formula  symmetry  system  method  result
In2Al2NSb3  P-4m2, No. 115  -  DFT (PBEsol)  lowest zone-center optical phonon frequency (negative if imaginary) 33.97 cm⁻¹
CsNO2  C2, No. 5  -  DFT (PBEsol)  lowest zone-center optical phonon frequency (negative if imaginary) 61.07 cm⁻¹; mean electronic dielectric constant ε_∞ 2.229; long-wavelength index of refraction (isotropic average) 1.493
AuAg3  I4/mmm, No. 139  -3% biaxial strain in the (001) plane, other dimensions held  MACE-MPA-0 (machine-learned potential)  lowest zone-center optical phonon frequency (negative if imaginary) 96.62 cm⁻¹
MoN2F4  P-1, No. 2  +1.6% uniaxial strain along [100]  rVV10  lowest zone-center optical phonon frequency (negative if imaginary) 28.47 cm⁻¹
Y2H2SeS3  Pm, No. 6  +0.75% uniaxial strain along [010]  HSE06+D3(BJ)  lowest zone-center optical phonon frequency (negative if imaginary) 55.70 cm⁻¹
SrFe2C2  I4/mmm  -  MACE-MPA-0 (machine-learned potential)  lowest zone-center optical phonon frequency (negative if imaginary) 89.60 cm⁻¹
CaMg3P2N6  P1  -  r2SCAN meta-GGA  lowest zone-center optical phonon frequency (negative if imaginary) 196.3 cm⁻¹; mean electronic dielectric constant ε_∞ 4.126; long-wavelength index of refraction (isotropic average) 2.031
SiS2  P3_221, No. 154  at 3 GPa  HISS  lowest zone-center optical phonon frequency (negative if imaginary) 75.52 cm⁻¹